First-principles data

| formula | space group | case | functional | remark | result |
|---|---|---|---|---|---|
| triclinic Li$_{3}$Cu$_{3}$P$_{2}$S$_{8}$ | P1, no. 1 | - | DFT-HSE06 | - | average volume per atom 18.5 Å3/atom |
| HfNbSi | P4/nmm | - | DFT-r2SCAN | - | imaginary dielectric function ε$_{2}$ (interband only) at 3 eV 19; imaginary dielectric function ε$_{2}$ (interband only) at 5 eV 8.0 |
| tetragonal Hf$_{2}$TaFe$_{3}$ | P4/mmm, no. 123 | - | DFT-r2SCAN | - | average volume per atom 15.1 Å3/atom |
| beta-CaGe$_{2}$ | - | n-type carriers | HSE06 + SOC | - | maximum PF/τ at 300 K 15 ×10¹⁰ W/(m K² s); maximum PF/τ at 600 K 53 ×10¹⁰ W/(m K² s); maximum PF/τ at 900 K 96 ×10¹⁰ W/(m K² s) |
| rhombohedral ZnGa$_{4}$As$_{4}$S | R3m, no. 160 | - | a fit to the RPA's screening (on r2SCAN's bands) | - | screening wave vector 1.20 Å⁻¹ |
| rhombohedral NaIn$_{2}$BiI$_{6}$ | R3, no. 146 | - | AM05 | - | electron effective mass 0.85 m₀ |
| glassy Zr$_{76}$Ni$_{24}$ | - | - | DFT-r2SCAN | a learned potential made the glass | Kubo–Greenwood electrical resistivity at 300 K 155 uOhm cm |
| tetragonal Ti$_{5}$InSb$_{2}$ | I4/mcm, no. 140 | - | DFT-r2SCAN | - | magnitude of the Sb quadrupole coupling constant 171 MHz; position of the highest-frequency peak in the antimony NQR spectrum 48.7 MHz |